First-principles data

When the mercury zinc selenide HgZnSe₂ (space group P6₃mc) is calculated with LDA, the volume of the conventional unit cell is 196.7 Å³, the number of formula units Z is 2 and the volume per atom is 24.59 Å³.
We ran PET-OMat-S (machine-learned potential) on the sodium lithium rhodium sulfide NaLi₂Rh₃S₆ (space group R3̄) and found that its unit cell volume (hexagonal axes) is 604.7 Å³ and its number of formula units Z is 3.